Crystal  Space group  Method  Unit cell volume (8 atoms) [Å³]  Volume per atom [Å³]
TaVCrC  P-3m1, no. 164  DFT-LDA  94.05  11.76